At the DFT (r2SCAN) level, VW₃Co₄Ge₄ (Pm) shows a cell volume of 156.2 Å³, a number of atoms in the cell of 12 and a volume per atom of 13.02 Å³.
At the rVV10 level, Bi₄SSeTe₄ (Cm) shows a cell volume of 666.6 Å³, a number of formula units Z of 2 and a volume per atom of 33.33 Å³.
At the DFT-PBE level, zinc-blende CdSe (F-43m) shows a cell volume of 238.2 Å³ and a number of atoms in the cell of 8.
According to DFT (r2SCAN), Ba16O15(O2) (I4/mmm) has a cell volume (Z = 2) of 1384 Å³.
According to DFT (LDA), Ag₃PdCu₂Sn₂ (Amm2) has a cell volume (16 atoms) of 253.8 Å³.
At the r2SCAN+rVV10 level, Ag₈Hg₁₆In₇IrSe₃₂ (P1) shows a cell volume of 1780 Å³, a number of atoms in the cell of 64 and a volume per atom of 27.82 Å³.
At the DFT (r2SCAN) level, Ni3Se4 (Fd-3m) shows a cell volume of 984.5 Å³ and a number of formula units Z of 8.
At the r2SCAN+rVV10 level, CsRbCr₂Br₆ (Cc) shows a cell volume of 1229 Å³ and a number of formula units Z of 4.
According to DFT-PBE, PbSrHf₂O₆ (Amm2) has a cell volume of 290.8 Å³ and a number of atoms in the cell of 20.
At the DFT (r2SCAN) level, Ti₂Te₃ (P-31c) shows a cell volume of 507.1 Å³, a number of atoms in the cell of 20 and a volume per atom of 25.35 Å³.
According to DFT (r2SCAN), Y₂Pt₃Si (P2₁/c) has a cell volume (24 atoms) of 464.6 Å³.
At the DFT (r2SCAN) level, Cu₄Zn₅Si (C2/m) shows a cell volume (Z = 2) of 270.0 Å³.
At the DFT (r2SCAN) level, KTP-type KGeO(PO₄) shows a cell volume of 801.3 Å³, a number of atoms in the cell of 64 and a volume per atom of 12.52 Å³.
At the DFT (r2SCAN) level, BiGeTe3 (P-31m) shows a cell volume of 358.9 Å³ and a number of formula units Z of 2.
According to PBE+D3(BJ), HfS₃ (P2₁/m) has a cell volume (Z = 2) of 159.0 Å³ and a volume per atom of 19.88 Å³.
According to DFT (r2SCAN), TaVIr6 (P-6m2) has a cell volume (Z = 1) of 115.2 Å³.
According to mBEEF, GeCN2 (P63/mmc) has a cell volume (Z = 2) of 109.7 Å³ and a volume per atom of 13.71 Å³.
According to DFT (r2SCAN), Mg₄HfTiO₈ (P222₁) has a cell volume of 311.9 Å³ and a number of formula units Z of 2.
According to DFT (r2SCAN), CrF2 (P21/c) has a cell volume (Z = 2) of 77.73 Å³.
According to DFT-PBEsol, Pb₃ZrTi₂O₉ (Pm) has a cell volume (15 atoms) of 197.6 Å³.
At the DFT (r2SCAN) level, CsTlCaO₃ (Cmcm) shows a cell volume (Z = 4) of 511.9 Å³ and a volume per atom of 21.33 Å³.
At the DFT (r2SCAN) level, Mg₅Pt₃ (C2/m) shows a cell volume of 561.6 Å³, a number of atoms in the cell of 32 and a volume per atom of 17.55 Å³.
At the DFT (r2SCAN) level, NbCd3 (Pm-3m) shows a cell volume (Z = 1) of 77.96 Å³.
According to DFT (r2SCAN), TlSbF₄ (P2₁/c) has a cell volume (Z = 4) of 426.5 Å³.